First-principles data

* molybdenum phosphide (MoP) (I4$_{1}$md, No. 109): r²SCAN bare Drude plasma energy 4.60 eV, minimum unscreened ħω_p over polarizations 4.51 eV, ħω of the lowest plasmon 22.89 eV, solar absorptance at zero transmittance 49 %, daylight transmission at 10 nm thickness 21 %, width of the hyperbolic region 0.00 eV
* Ga$_{3}$AlP$_{4}$ (I$\bar{4}$2m, No. 121), point defect Vac$_{P}$: HSE06 (remark: further charges may be stable) (3+/+) transition level above the valence band 0.23 eV, (3+/+) transition level below the conduction band 2.06 eV, (+/−) transition level above the valence band 1.35 eV, (+/−) transition level below the conduction band 0.94 eV, (−/3−) transition level above the valence band 2.28 eV, (−/3−) transition level below the conduction band 0.01 eV
* SrYCuTeS$_{2}$ (Cmcm, No. 63), p-type carriers: r²SCAN + SOC (remark: The undoped crystal's own electrons and holes change the coefficient by 10 μV/K or more up to 10¹⁸ per cm³ at 900 K, and the second set's often at heavier doping and lower temperature too. Those values hang on the gap, and on giving electrons and holes the same relaxation time. r2SCAN usually makes a gap too narrow. HSE06 gives these bands a gap of 1.42 eV) peak τ-scaled power factor σS²/τ at 300 K 9.8 ×10¹⁰ W/(m K² s), peak τ-scaled power factor σS²/τ at 600 K 18 ×10¹⁰ W/(m K² s), peak τ-scaled power factor σS²/τ at 900 K 25 ×10¹⁰ W/(m K² s)
* Ta$_{2}$Pt$_{3}$S$_{8}$ (010) (Pbam, No. 55), S-terminated, with Pt and S beneath, from the bulk band edges: r²SCAN surface ionisation energy 5.8 eV
* CaNi$_{2}$SiP (I4mm, No. 107): r²SCAN bulk modulus 122 GPa
* EuPd3S4 (Pm-3n): r²SCAN absorption cross section per unit volume of a small sphere in water from 400 to 700 nm 15 μm²/μm³, absorption cross section per unit volume of a small sphere in water from 700 to 1350 nm 4.1 μm²/μm³
* BaCa$_{2}$Zn$_{4}$ (Immm, No. 71): r²SCAN ⟨q$_{Bader}$⟩(Ba) 1.16 e, ⟨q$_{Bader}$⟩(Ca) 1.31 e, ⟨q$_{Bader}$⟩(Zn) -0.95 e
* K$_{3}$Tl$_{3}$AgBr$_{8}$ (C2/m, No. 12): r²SCAN+rVV10 closest Ag–Br contact distance 2.60 Å, closest K–Br contact distance 3.20 Å, closest Tl–Br contact distance 3.28 Å
* C$_{14}$H$_{10}$Hg$_{2}$S$_{2}$ (P$\bar{1}$, No. 2): r²SCAN+rVV10 5d-projected electron count per Hg site in the occupied bands 9.8, DOS-weighted average of E − E$_{VBM}$ over occupied Hg 5d states -6.47 eV, 2p-projected electron count per C site in the occupied bands 3.2, DOS-weighted average of E − E$_{VBM}$ over occupied C 2p states -5.15 eV, 1s-projected electron count per H site in the occupied bands 0.6, DOS-weighted average of E − E$_{VBM}$ over occupied H 1s states -5.58 eV
* LaZr$_{2}$Si$_{4}$ (Immm, No. 71): r²SCAN reflectivity (450 nm) 44 %, reflectivity (550 nm) 55 %, reflectivity (633 nm) 59 %, reflectivity (650 nm) 59 %
* gallium antimonide (GaSb) (P4$_{2}$/mnm, No. 136): r²SCANh calculated E$_{g}$ 0.8 eV; vs experiment: GaSb (zincblende, F-43m): band gap 0.75 eV (300 K)
* V$_{8}$C$_{7}$ (P4$_{3}$32, No. 212): r²SCAN formation energy per atom -0.6 eV/atom
* La2MgTcO6 (C2/m): r²SCAN shifted to the HSE06 gap photon energy hν at the 1 per micron onset of direct absorption 3.46 eV, calculated absorption onset energy minus bandgap 0.26 eV, photon energy hν at the 10 per micron onset of direct absorption 3.67 eV, α$_{dir}$(589 nm) 0.00 per μm, maximum theoretical PV efficiency for a 0.5-micrometer-thick absorber (direct absorption only) 1.4 %
* ferric selenite (Fe$_{2}$(SeO$_{3}$)$_{3}$) (P6$_{3}$/m, No. 176): HSE06 maximum local magnetic moment 3.99 Bohr magnetons, μ_0M_s 0.00 T, ferromagnetic stabilization energy relative to the lowest competing magnetic order -21 meV per magnetic atom
* IrAl2 (Fm-3m): PBEsol single-crystal elastic constant C44 45.52 GPa, VRH Poisson's ratio 0.370, speed of sound (longitudinal, polycrystalline) 5.016 km s⁻¹, shear sound speed (polycrystalline) 2.277 km s⁻¹, Debye characteristic temperature from elastic data 299.4 K
* Sc$_{4}$Ru$_{3}$Au (P4/mmm, No. 123): r²SCAN Fermi-level density of states 0.41 per eV per atom
* Ba$_{3}$As$_{2}$O (Pbam, No. 55): r²SCAN+rVV10 ⟨q$_{Bader}$⟩(Ba) 1.34 e, ⟨q$_{Bader}$⟩(As) -1.29 e, ⟨q$_{Bader}$⟩(O) -1.45 e
* LiPmTe$_{2}$ (R$\bar{3}$m, No. 166): HSE06 (remark: 4f levels left out) calculated direct gap E$_{g}$^dir 2.64 eV, calculated band gap with SOC 1.11 eV
* Ba$_{2}$GeAs$_{2}$ (P2$_{1}$/c, No. 14): r²SCAN+rVV10 elastic constant C$_{46}$ -5.3 GPa
* Rh$_{4}$PdAl$_{5}$ (P4/mmm, No. 123): r²SCAN worst-axis ρ$_{0λ}$ 18.9 ×10⁻¹⁶ Ω m²
* Mg9InBi2 (P4/mmm), (113) surface, ending in Mg9InBi2 over Mg9InBi2: r²SCAN outward displacement of the outermost Bi atoms relative to the slab centre 0.01 Å, outward displacement of the outermost In atoms relative to the slab centre -0.05 Å
* Lu$_{2}$CI$_{2}$ (P$\bar{3}$m1, No. 164): r²SCAN+rVV10 E$_{hull}$ 0.0 meV per atom, atomisation energy per atom 5.13 eV/atom, density ρ 8.11 g/cm3, ΔH$_{f}$ (incl. SOC) -1.159 eV/atom
* Sr$_{2}$MgAu$_{3}$As$_{4}$ (P$\bar{4}$m2, No. 115): r²SCAN density of states at the Fermi energy including spin-orbit interaction 0.15 per eV per atom
* cesium hexafluoroiodate(V) (CsIF$_{6}$) (R$\bar{3}$, No. 148), (10$\bar{1}$0)-plane biaxial strain: +1%: r²SCAN lowest optical phonon frequency at Γ (imaginary shown as negative) -81.04 cm⁻¹, mean high-frequency relative permittivity 2.313, static refractive index n(0) averaged over directions 1.521